Calculated properties

When α-MnMoO4 is calculated with r2SCAN0, the cell volume V is 681.1 Å³ and the number of atoms in the cell is 48.